{"compound": "SrCaNCl", "space_group": "R3m", "method": "r2SCAN+rVV10", "volume of the conventional unit cell (hexagonal axes, Z = 3) [Å³]": 247.3, "volume per atom [Å³]": 20.61}
{"compound": "Pd3Ni4Ge4Si", "space_group": "I4mm", "method": "GGA-PBEsol", "volume of the conventional unit cell (Z = 2) [Å³]": 324.8, "volume per atom [Å³]": 13.53}
{"compound": "WTi2IrO8", "space_group": "Cmm2", "method": "PET-OMat-S (machine-learned potential)", "volume of the conventional unit cell [Å³]": 268.4, "number of atoms in the cell": 24}
{"compound": "LiCuRu2O6", "space_group": "Cm", "method": "r2SCAN meta-GGA", "volume of the conventional unit cell [Å³]": 279.0, "number of formula units Z": 2}
{"compound": "Sc3In2N5", "space_group": "I4/mmm", "method": "GGA-PBE", "volume of the conventional unit cell [Å³]": 243.6, "number of formula units Z": 2}
{"compound": "KICl", "space_group": "Cm", "method": "r2SCAN meta-GGA", "volume of the conventional unit cell [Å³]": 492.1, "number of formula units Z": 4}
{"compound": "SnSi2O6", "space_group": "C222", "method": "GGA-PBE", "volume of the conventional unit cell (Z = 2) [Å³]": 299.9}
{"compound": "CsSrVO4", "space_group": "P21/m", "method": "r2SCAN meta-GGA", "volume of the conventional unit cell [Å³]": 280.3, "number of atoms in the cell": 14}
{"compound": "Co2Ge", "space_group": "P4/nmm", "method": "r2SCAN+rVV10", "volume of the conventional unit cell (6 atoms) [Å³]": 72.65, "volume per atom [Å³]": 12.11}
{"compound": "MoPd5", "space_group": "P-62m", "method": "GGA-PBEsol", "volume of the conventional unit cell [Å³]": 87.19, "number of atoms in the cell": 6, "volume per atom [Å³]": 14.53}
{"compound": "PbSn3Te3Se", "space_group": "Amm2", "method": "r2SCAN meta-GGA", "volume of the conventional unit cell [Å³]": 513.5, "number of atoms in the cell": 16}
{"compound": "Ca2FeNi3P4", "space_group": "P-4m2", "method": "GGA-PBEsol", "remark": "not the ground state", "volume of the conventional unit cell [Å³]": 139.7, "number of atoms in the cell": 10, "volume per atom [Å³]": 13.97}
{"compound": "NiPSiO", "space_group": "Pmc21", "method": "PET-OMat-S (machine-learned potential)", "remark": "doubtful: it relaxed to a cell whose proportions differ from the given one's by over 8%", "volume of the conventional unit cell (Z = 2) [Å³]": 126.6}
{"compound": "Y4NCl5", "space_group": "C2/m", "method": "vdW-DF3-opt2", "volume of the conventional unit cell [Å³]": 437.8, "number of formula units Z": 2, "volume per atom [Å³]": 21.89}
{"compound": "Hf2VS2Se4", "space_group": "P-3m1", "method": "r2SCAN+D3(BJ)", "volume of the conventional unit cell [Å³]": 204.0, "number of atoms in the cell": 9}
{"compound": "PtAu", "space_group": "P4/nmm", "method": "PET-MAD-S 1.6 (machine-learned potential)", "volume of the conventional unit cell (Z = 2) [Å³]": 66.05, "volume per atom [Å³]": 16.51}
{"compound": "RaCeO3", "space_group": "R-3c", "method": "r2SCAN meta-GGA", "volume of the conventional unit cell (hexagonal axes, 30 atoms) [Å³]": 532.8}
{"compound": "K2PdH2", "space_group": "I4/mmm", "method": "r2SCAN meta-GGA", "volume of the conventional unit cell [Å³]": 206.5, "number of formula units Z": 2, "volume per atom [Å³]": 20.65}
{"compound": "Zn5S2SeTe2", "space_group": "Cm", "method": "PET-MAD-S 1.6 (machine-learned potential)", "volume of the conventional unit cell [Å³]": 470.2, "number of formula units Z": 2}
{"compound": "ZrTiCl6", "space_group": "Fm-3m", "method": "SevenNet-l3i5 (machine-learned potential)", "remark": "not the ground state", "volume of the conventional unit cell [Å³]": 985.2, "number of formula units Z": 4}
{"compound": "Sc2GeSe4", "space_group": "Fd-3m", "method": "r2SCAN+rVV10", "volume of the conventional unit cell [Å³]": 1428, "number of formula units Z": 8}
{"compound": "Sn2GeSi", "space_group": "P-4m2", "method": "LAK", "volume of the conventional unit cell [Å³]": 117.8, "number of formula units Z": 1, "volume per atom [Å³]": 29.45}
{"compound": "AgScSe2", "space_group": "Fd-3m", "method": "r2SCAN+rVV10", "volume of the conventional unit cell [Å³]": 1384, "number of formula units Z": 16}
{"compound": "Mo2Tc2C3", "space_group": "P-6m2", "method": "r2SCAN meta-GGA", "volume of the conventional unit cell (Z = 2) [Å³]": 150.6, "volume per atom [Å³]": 10.76}
{"compound": "ZrTa2Rh9", "space_group": "P-3m1", "method": "r2SCAN+rVV10", "volume of the conventional unit cell [Å³]": 174.3, "number of formula units Z": 1}
{"compound": "Sr3Ag8TiNb3O13", "space_group": "P4/n", "method": "r2SCAN+rVV10", "volume of the conventional unit cell (56 atoms) [Å³]": 799.7}
{"compound": "Al5PAs2Sb2", "space_group": "Imm2", "method": "r2SCAN meta-GGA", "volume of the conventional unit cell [Å³]": 496.9, "number of atoms in the cell": 20}
{"compound": "α-NaS", "space_group": "P-62m", "method": "GGA-PBE", "volume of the conventional unit cell [Å³]": 279.9, "number of atoms in the cell": 12}
{"compound": "PbSnSe3", "space_group": "P4/mbm", "method": "MACE-MPA-0 (machine-learned potential)", "volume of the conventional unit cell [Å³]": 286.5, "number of atoms in the cell": 10}
{"compound": "CaIn2Ir4Ge4", "space_group": "I-42m", "method": "PET-OMAD-S (machine-learned potential)", "volume of the conventional unit cell [Å³]": 413.3, "number of formula units Z": 2, "volume per atom [Å³]": 18.79}
{"compound": "K2Ta2O3F6", "space_group": "Pnma", "method": "r2SCAN meta-GGA", "volume of the conventional unit cell [Å³]": 821.6, "number of formula units Z": 4}
{"compound": "Nd2Fe13Co4B2", "space_group": "C2/m", "method": "GGA-PBE", "volume of the conventional unit cell [Å³]": 544.3, "number of formula units Z": 2, "volume per atom [Å³]": 12.96}